Formula, Space group, System, Functional, Result
RuAs2O6, "P-31m, no. 162", temperature: 300, r2SCAN, "phonon thermal conductivity κph in the direction where it is highest, from the Boltzmann equation with r2SCAN at room temperature 35.19 W m-1 K-1; lattice contribution to the thermal conductivity at room temperature (directional average, single isotope per element, r2SCAN + BTE) 33.54 W m-1 K-1; four-phonon scattering fraction for heat-carrying modes at room temperature from the Boltzmann transport equation with r2SCAN 2 %; mean free path above which phonons carry half of the heat at room temperature (Boltzmann transport, r²SCAN) 98.3 nm"
Ce2AuO4, "I4/mmm, no. 139", -, PBEsol, E_f -2.45 eV atom⁻¹